Calculations on Cs2CrSe3 (space group Cmcm) with DFT-r2SCAN yield an energy difference ΔE = E(AFM) − E(FM) with both states in the same structure of 7.3 meV per magnetic atom, a change in ferromagnetic stabilization energy per 1% increase in volume of -0.14 meV per magnetic atom, a ratio of local moment magnitudes in the ferromagnetic state to those in the antiferromagnetic state of 1.00 and a volume change on going from antiparallel to parallel spin order of -0.05 %.